CGa4Cl6O (R3m) was studied in SevenNet-l3i5+D3(BJ) (machine-learned potential), where its cell volume (hexagonal axes) equals 939.7 Å³ and its number of atoms in the cell equals 36. Within PBEsol, Al2Ni (P-3m1) is found to have a cell volume of 40.55 Å³, a number of formula units Z of 1 and a volume per atom of 13.52 Å³. silver phosphide (P6_3/mmc, No. 194) was studied in SevenNet-l3i5 (machine-learned potential), where its cell volume V equals 146.1 Å³ and its number of formula units Z equals 2. Within HSE06, Li3NbSeTe3 (R3m, No. 160) is found to have a unit-cell volume (hexagonal axes) of 839.7 Å³, a number of formula units Z of 3 and a volume per atom of 34.99 Å³. Within r²SCAN, La3Bi3O11 (Pn-3, No. 201) is found to have a conventional cell volume of 1017 Å³ and a number of formula units Z of 4. Within EAM (force field), Ni3Al4 (C2/m) is found to have a unit cell volume (Z = 2) of 194.6 Å³ and a volume per atom of 13.90 Å³. Sc4RhCo2Mg (R-3m, No. 166) was studied in PBEsol, where its unit cell volume (hexagonal axes) equals 395.6 Å³ and its number of atoms in the cell equals 24. Within PBEsol, alpha-Ga2O3 (R-3c) is found to have a volume of the unit cell (hexagonal axes) of 291.2 Å³, a number of atoms in the cell of 30 and a volume per atom of 9.708 Å³.